First-principles data

Calculations on ZrV3C2N2 in P-6m2 with PET-OMat-S (machine-learned potential) yield a unit cell volume of 79.23 Å³ and a number of formula units Z of 1.